compound, symmetry, system, functional, remark, result
SnIn₂O₅, No. 63, Al_Sn, HSE06 hybrid DFT, further charges may be stable, (-1/+1) defect level above the top of the valence band 1.47 eV; (-1/+1) defect level below the bottom of the conduction band 1.46 eV
AlGa₃O₆, No. 2, "Ce_Ga, site 2i at 0.08 0.32 0.19", HSE06 hybrid DFT, -, (0/+1) defect level above the top of the valence band 3.15 eV; (0/+1) defect level below the bottom of the conduction band 1.48 eV
diamond cubic silicon, No. 227, Al_Si-S_Si pair, r2SCAN meta-GGA, -, (0/+1) defect level above the top of the valence band 0.58 eV
zinc gallium selenide, No. 111, Si_Ga, DD-RSH-CAM, -, (0/+1) defect level above the top of the valence band 2.58 eV; (0/+1) defect level below the bottom of the conduction band 0.02 eV
CuBS2, I-42d, Cr on Cu's site, r2SCAN with HSE06 band edges, -, (0/+1) defect level above the top of the valence band 1.25 eV; (0/+1) defect level below the bottom of the conduction band 1.51 eV
sulvanite-type copper tantalum telluride, -, Cu_Ta, HSE06 hybrid DFT, -, (-1/0) defect level above the top of the valence band 0.57 eV; (-1/0) defect level below the bottom of the conduction band 1.14 eV; (-2/-1) defect level above the top of the valence band 1.10 eV; (-2/-1) defect level below the bottom of the conduction band 0.62 eV; (-3/-2) defect level above the top of the valence band 1.69 eV; (-3/-2) defect level below the bottom of the conduction band 0.02 eV
SnAg₂BaSe₄, No. 23, Ba_Sn, r2SCAN+rVV10 with HSE06 band edges, further charges may be stable, (-1/0) defect level above the top of the valence band 0.03 eV; (-1/0) defect level below the bottom of the conduction band 0.83 eV; (-2/-1) defect level above the top of the valence band 0.13 eV; (-2/-1) defect level below the bottom of the conduction band 0.74 eV
cerussite (PbCO3), Pnma, interstitial Cu, HSE06 hybrid DFT, -, (+1/+2) defect level above the top of the valence band 1.59 eV; (+1/+2) defect level below the bottom of the conduction band 3.03 eV; (-1/+1) defect level above the top of the valence band 4.12 eV; (-1/+1) defect level below the bottom of the conduction band 0.51 eV
α-calcium pentafluoroaluminate, -, Al_Ca, r2SCAN with HSE06 band edges, further charges may be stable, (-1/+1) defect level above the top of the valence band 8.05 eV; (-1/+1) defect level below the bottom of the conduction band 1.58 eV
quartz (silicon dioxide), No. 154, S_O-Zr_Si pair, r2SCAN meta-GGA, the host may rearrange around S_O–Zr_Si(+2), (+1/+2) defect level above the top of the valence band 0.46 eV
defect chalcopyrite Al₂HgSe₄, -, Se_Hg, HSE06 hybrid DFT, -, (+1/+2) defect level above the top of the valence band 0.28 eV; (+1/+2) defect level below the bottom of the conduction band 2.13 eV; (0/+1) defect level above the top of the valence band 0.74 eV; (0/+1) defect level below the bottom of the conduction band 1.67 eV; (-2/0) defect level above the top of the valence band 1.92 eV; (-2/0) defect level below the bottom of the conduction band 0.49 eV
Ga₇Se₁₀, No. 155, "Cl_Se, site 9d at 0.59 0 0", r2SCAN+rVV10 with HSE06 band edges, further charges may be stable, (-1/+1) defect level above the top of the valence band 1.72 eV; (-1/+1) defect level below the bottom of the conduction band 0.83 eV
HfZrO4, Pc, "interstitial H, an ordered alloy", r2SCAN meta-GGA, -, (-1/+1) defect level above the top of the valence band 3.20 eV
molybdenum sulfide selenide, No. 187, V_S, r2SCAN+rVV10 with HSE06 band edges, -, (-1/0) defect level above the top of the valence band 0.77 eV; (-1/0) defect level below the bottom of the conduction band 0.22 eV
Mg₂BaSb₂, No. 164, Baᵢ, r2SCAN+rVV10 with HSE06 band edges, further charges may be stable, (+1/+2) defect level above the top of the valence band 1.27 eV; (+1/+2) defect level below the bottom of the conduction band 0.09 eV; (0/+1) defect level above the top of the valence band 1.34 eV; (0/+1) defect level below the bottom of the conduction band 0.02 eV
In₄HgAs₄Se, No. 160, "O_As, site 3a at 0 0 0.05", HSE06 hybrid DFT, -, (0/+1) defect level above the top of the valence band 0.30 eV; (0/+1) defect level below the bottom of the conduction band 0.00 eV
AuBiO₃, No. 62, "V_O, site 8d at 0.12 0.55 0.69", HSE06 hybrid DFT, further charges may be stable, (0/+1) defect level above the top of the valence band 0.87 eV; (0/+1) defect level below the bottom of the conduction band 1.15 eV
InLa₃O₆, No. 36, V_In, r2SCAN with HSE06 band edges, further charges may be stable, (+1/+2) defect level above the top of the valence band 1.07 eV; (+1/+2) defect level below the bottom of the conduction band 3.21 eV; (0/+1) defect level above the top of the valence band 1.26 eV; (0/+1) defect level below the bottom of the conduction band 3.02 eV; (-1/0) defect level above the top of the valence band 1.47 eV; (-1/0) defect level below the bottom of the conduction band 2.80 eV
c-indium(III) oxide, -, "K_In, site 8a at 0 0 0", r2SCAN with HSE06 band edges, -, (-2/-1) defect level above the top of the valence band 1.45 eV; (-2/-1) defect level below the bottom of the conduction band 1.15 eV
Sc₂CF₂, No. 164, Scᵢ, HSE06 hybrid DFT, -, (+2/+3) defect level above the top of the valence band 1.18 eV; (+2/+3) defect level below the bottom of the conduction band 0.67 eV
Ta₂Sb₂S₇, No. 44, Hᵢ, HSE06 hybrid DFT, further charges may be stable, (-1/+1) defect level above the top of the valence band 0.62 eV; (-1/+1) defect level below the bottom of the conduction band 0.03 eV
Cd4Te3Se, R3m, "Li on Cd's site, site 3a at 0 0 0", r2SCAN+rVV10 with HSE06 band edges, -, (-1/0) defect level above the top of the valence band 0.07 eV; (-1/0) defect level below the bottom of the conduction band 1.12 eV
α-strontium metasilicate, -, "Li_Sr, site 8f at 0.09 0.24 0.5", DD-RSH-CAM, further charges may be stable, (-1/0) defect level above the top of the valence band 2.90 eV; (-1/0) defect level below the bottom of the conduction band 6.04 eV
brannerite-type ZnV2O6, C2/m, interstitial H, HSE06 hybrid DFT, -, (0/+1) defect level above the top of the valence band 2.14 eV; (0/+1) defect level below the bottom of the conduction band 1.85 eV
chalcopyrite AlGaN₂, -, Mn_Ga, r2SCAN with HSE06 band edges, -, (+1/+2) defect level above the top of the valence band 1.05 eV; (+1/+2) defect level below the bottom of the conduction band 3.18 eV; (0/+1) defect level below the bottom of the conduction band 2.66 eV; (-1/0) defect level below the bottom of the conduction band 1.86 eV
SrPTe₃, No. 14, Hᵢ, HSE06 hybrid DFT, -, (-1/+1) defect level above the top of the valence band 1.01 eV; (-1/+1) defect level below the bottom of the conduction band 0.84 eV
AgDy₃GeS₇, No. 173, "V_S, site 6c at 0.1 0.58 0.65", HSE06 hybrid DFT, further charges may be stable; 4f levels left out, (0/+2) defect level above the top of the valence band 1.00 eV; (0/+2) defect level below the bottom of the conduction band 1.93 eV
AgCsO, No. 139, Oᵢ, HSE06 hybrid DFT, further charges may be stable, (-1/0) defect level above the top of the valence band 1.42 eV; (-1/0) defect level below the bottom of the conduction band 1.33 eV; (-2/-1) defect level above the top of the valence band 2.65 eV; (-2/-1) defect level below the bottom of the conduction band 0.10 eV
4H-SiC, P63mc, F on C's site next to interstitial O, r2SCAN meta-GGA, -, (0/+1) defect level above the top of the valence band 2.37 eV
SbO₅As, No. 19, Mo_As, DD-RSH-CAM, further charges may be stable, (0/+1) defect level above the top of the valence band 4.60 eV; (0/+1) defect level below the bottom of the conduction band 1.70 eV
Ga₅Bi₃O₁₂, No. 230, Ga_Bi, HSE06 hybrid DFT, further charges may be stable, (-2/0) defect level above the top of the valence band 3.23 eV; (-2/0) defect level below the bottom of the conduction band 1.18 eV
NaLi3SiO4, I41/a, interstitial H, HSE06 hybrid DFT, -, (-1/+1) defect level above the top of the valence band 4.44 eV; (-1/+1) defect level below the bottom of the conduction band 2.04 eV